Rb2CaMn2Te4 [C2/m] by r²SCAN => unit cell volume (18 atoms) 634.5 Å³, volume per atom 35.25 Å³
zinc-blende CuCl [F-43m] by PET-OMat-S (machine-learned potential) => unit cell volume (8 atoms) 157.7 Å³
orthorhombic NbTa [#65] by PBEsol => unit cell volume 70.43 Å³, number of formula units Z 2
rhombohedral SrZrPd$_{2}$Bi$_{2}$ [#160] by PBEsol => unit cell volume (hexagonal axes) 447.3 Å³, number of formula units Z 3
rhombohedral Si$_{2}$CGe [#160] by PET-MAD-S 1.6 (machine-learned potential) => unit cell volume (hexagonal axes, 12 atoms) 181.7 Å³, volume per atom 15.14 Å³
orthorhombic Zr$_{2}$GeSiO$_{8}$ [#35] by PBE => unit cell volume 261.9 Å³, number of atoms in the cell 24, volume per atom 10.91 Å³
orthorhombic BaPbTi$_{2}$O$_{6}$ [#38] by PBEsol => unit cell volume (20 atoms) 251.9 Å³
tetragonal LiAlSb$_{4}$O$_{8}$ [#117] by r²SCAN => unit cell volume 405.2 Å³, number of formula units Z 2
tetragonal BiTaO$_{4}$ [#88] by PBEsol => unit cell volume (Z = 4) 316.8 Å³, volume per atom 13.20 Å³
CsRbCdNiF6 [F-43m] by B1WC (remark: not the ground state) => unit cell volume 614.2 Å³, number of atoms in the cell 40
tetragonal Mg$_{23}$Zn$_{8}$ReTe$_{32}$ [#111] by r²SCAN+rVV10 => unit cell volume (Z = 1) 2047 Å³
SrMnTeO6 [P312] by HSE06 => unit cell volume (9 atoms) 120.6 Å³
Li2Co2(PO4)(P2O7) [P1] by r²SCAN => unit cell volume (Z = 1) 220.9 Å³
Pt3Ni3GeSi5 [Pm] by SevenNet-0 (machine-learned potential) => unit cell volume 168.0 Å³, number of atoms in the cell 12
rhombohedral Cd$_{2}$Zn$_{3}$STe$_{4}$ [#160] by r²SCAN+rVV10 => unit cell volume (hexagonal axes) 862.6 Å³, number of atoms in the cell 30
orthorhombic Cu$_{2}$Ta$_{2}$P$_{3}$Cl$_{3}$ [#38] by PET-OMat-S (machine-learned potential) => unit cell volume (20 atoms) 363.7 Å³
orthorhombic Fe$_{3}$O$_{4}$ [#74] by r²SCAN => unit cell volume (28 atoms) 292.3 Å³
orthorhombic PtNiGe$_{2}$ [#26] by PBE => unit cell volume (Z = 2) 122.1 Å³
monoclinic NiCu$_{2}$Sn$_{4}$ [#12] by r²SCAN => unit cell volume (14 atoms) 265.1 Å³
rhombohedral Co$_{3}$AuSb$_{12}$ [#148] by r²SCAN+rVV10 => unit cell volume (hexagonal axes, Z = 3) 1170 Å³
orthorhombic ordered Mg$_{0.25}$Cd$_{0.75}$O [#47] by HSE06 => unit cell volume 97.75 Å³, number of atoms in the cell 8
tetragonal LiInO$_{2}$ [#122] by SCAN+rVV10 => unit cell volume 202.0 Å³, number of atoms in the cell 16
CsCl-type ZnY by rev-vdW-DF2 => unit cell volume 44.65 Å³, number of atoms in the cell 2
orthorhombic InTe [#58] by TPSS => unit cell volume (8 atoms) 252.4 Å³